{"formula": "orthorhombic Ba5SiSb2", "sg": "#62", "xc": "r2SCAN+rVV10", "calculated band gap [eV]": 0.71}
{"formula": "brownmillerite Sr2Fe2O5(110)", "sg": "#46", "case": "terminated by half a plane of Fe, with SrO beneath, from the bulk band edges", "xc": "HSE06", "surface electron affinity [eV]": 1.53}
{"formula": "cubic sodium molybdate", "sg": "#227", "xc": "r2SCAN", "gap slope with pressure [meV/GPa]": 15.6, "calculated gap slope with log volume [eV]": -0.94, "calculated least direct gap slope with log volume [eV]": -0.97, "hydrostatic bulk modulus [GPa]": 59.8}
{"formula": "tetragonal MgZrGa2", "sg": "#123", "xc": "LDA", "lowest optical phonon at the zone centre (negative if imaginary) [cm⁻¹]": 137.4}
{"formula": "Mo2P4O15", "sg": "P21/c", "xc": "r2SCAN+U shifted to the HSE06 gap", "refractive index at long wavelengths": 1.75, "electronic permittivity": 3.05, "refractive index at 589 nm": 1.78, "birefringence at long wavelengths": 0.100, "birefringence at 589 nm": 0.111, "Abbe number": 28}
{"formula": "silicon carbide (110) (F-43m) on top of titanium dioxide (110) (P4_2/mnm)", "xc": "r2SCAN+rVV10 with HSE06 band edges", "valence offset (film less substrate) [eV]": 1.50, "conduction offset (film less substrate) [eV]": 0.346}
{"formula": "hexagonal RbKNaSb", "sg": "#186", "xc": "PET-MAD-S 1.6+D3(BJ) (machine-learned potential)", "lowest optical phonon at the zone centre (negative if imaginary) [cm⁻¹]": 38.30}
{"formula": "monoclinic Mg2Pd2Si", "sg": "#15", "xc": "r2SCAN", "elastic constant (C46) [GPa]": 16.2}
{"formula": "tetragonal SrPtIn5", "sg": "#123", "xc": "r2SCAN", "interband ε2 (3 eV)": 9.8, "interband ε2 (5 eV)": 5.3}
{"formula": "monoclinic KSb", "sg": "#14", "case": "tin atom occupying an antimony lattice site (Sn_Sb), Wyckoff 4e, x = 0.32, y = 0.17, z = 0.62", "xc": "r2SCAN+rVV10 with HSE06 band edges", "zero phonon line (hole capture at charge -1) [eV]": 0.74, "relaxation energy (hole capture at charge -1) [eV]": 0.14, "emission peak if radiative (hole capture at charge -1) [eV]": 0.60, "emission width at 300 K (hole capture at charge -1) [eV]": 0.20}
{"formula": "V2RhIr3", "sg": "Cmmm", "xc": "r2SCAN", "calculated band gap [eV]": 0.00}
{"formula": "monoclinic Na2Ag2NpTe4", "sg": "#12", "xc": "r2SCAN+rVV10", "band centre from the valence band top (filled shells, Te 5s) [eV]": -10.90, "electrons per atom (filled shells, Te 5p)": 4.7, "band centre from the valence band top (filled shells, Te 5p) [eV]": -2.33}
{"formula": "rhombohedral Cs3La2Br9", "sg": "#167", "xc": "r2SCAN+rVV10", "band centre from the valence band top (filled shells, Br 4p) [eV]": -1.05}
{"formula": "tetragonal CuAuF4", "sg": "#140", "xc": "HSE06", "calculated band gap [eV]": 0.13}
{"formula": "tetragonal Li2U3O7(PO4)2", "sg": "#141", "xc": "r2SCAN shifted to the HSE06 gap", "refractive index at long wavelengths": 1.76, "electronic permittivity": 3.11, "refractive index at 589 nm": 1.79, "birefringence at long wavelengths": 0.101, "birefringence at 589 nm": 0.114, "Abbe number": 33}
{"formula": "Ga3SiCN3", "sg": "Pm", "xc": "r2SCAN", "elastic constant (C11) [GPa]": 452, "elastic constant (C12) [GPa]": 83.0, "elastic constant (C13) [GPa]": 88.5, "elastic constant (C22) [GPa]": 402, "elastic constant (C23) [GPa]": 125, "elastic constant (C33) [GPa]": 399}
{"formula": "orthorhombic HfZrSi4", "sg": "#38", "xc": "r2SCAN", "interband ε2 (0.5 eV)": 29, "interband ε2 (0.75 eV)": 30, "interband ε2 (1 eV)": 27, "interband ε2 (1.25 eV)": 25, "interband ε2 (1.5 eV)": 22, "interband ε2 (2 eV)": 24}
{"formula": "monoclinic Ba3Si4P6", "sg": "#11", "case": "electrons in the conduction band", "xc": "r2SCAN + SOC", "remark": "The undoped crystal's own electrons and holes change the coefficient by 10 μV/K or more up to 10¹⁸ per cm³ at 900 K, and the second set's often at heavier doping and lower temperature too. Those values hang on the gap, and on giving electrons and holes the same relaxation time. r2SCAN usually makes a gap too narrow. HSE06 gives these bands a gap of 1.08 eV", "highest power factor over relaxation time (300 K) [×10¹⁰ W/(m K² s)]": 5.9, "highest power factor over relaxation time (600 K) [×10¹⁰ W/(m K² s)]": 17, "highest power factor over relaxation time (900 K) [×10¹⁰ W/(m K² s)]": 29}
{"formula": "trigonal SrMg2As2", "sg": "#164", "case": "strontium self-interstitial (Sr_i)", "xc": "HSE06", "remark": "further charges may be stable", "transition level above valence band (+2/+1) [eV]": 1.83, "transition level below conduction band (+2/+1) [eV]": 0.12, "transition level above valence band (+1/0) [eV]": 1.92, "transition level below conduction band (+1/0) [eV]": 0.03}
{"formula": "cubic CsTlRuH6", "sg": "#216", "xc": "SevenNet-l3i5 (machine-learned potential)", "volume [Å³/atom]": 17.3}
{"formula": "orthorhombic TlPSSe2", "sg": "#71", "case": "in the CsPSSe2 lattice", "xc": "PBEsol", "lowest optical phonon at the zone centre (negative if imaginary) [cm⁻¹]": 11.45}
{"formula": "monazite-type BiPO4", "sg": "P21/c", "xc": "r2SCAN", "electron Frohlich coupling": 3.45, "electron polaron binding [meV]": 175, "electron polaron mass [m_e]": 1.7, "hole Frohlich coupling": 5.98, "mean longitudinal polar phonon [meV]": 48}
{"formula": "trigonal barium zincate (10-10) on top of orthorhombic beryllium silicon nitride (100)", "xc": "r2SCAN+rVV10 with HSE06 band edges", "valence offset (film less substrate) [eV]": -0.522, "conduction offset (film less substrate) [eV]": -3.04}
{"formula": "trigonal Sr2AgIn6", "sg": "#164", "xc": "r2SCAN", "unscreened plasma energy of free electrons [eV]": 4.93, "least unscreened plasma energy over polarisations [eV]": 4.20, "lowest plasmon [eV]": 10.86, "plasmonic quality −ε1/ε2 at 633 nm": 0.86, "sunlight absorbed by an opaque piece [%]": 29, "daylight through a 10 nm film [%]": 29}